Simulation summary

When orthorhombic Nd$_{4}$Zn$_{12}$PbSnGe$_{4}$ [Pmm2] is calculated with r2SCAN, quasi-harmonic to first order, the mean linear thermal expansion coefficient at 300 K from r2SCAN is 19.5 ppm/°C, the r2SCAN-calculated mean Grüneisen constant at 300 K is 2.22 and the isochoric temperature derivative of pressure at 300 K from r2SCAN is 4.53 MPa/K.